Simulation summary

When Cs2PuBrCl5 (#8) is calculated with HSE06+SOC (remark: doubtful: it includes the strain energy of another functional's geometry), the excess enthalpy over a mechanical mixture of P-3m1 Cs2PuCl6 and P-3m1 Cs2PuBr6 is 1.892 meV/atom.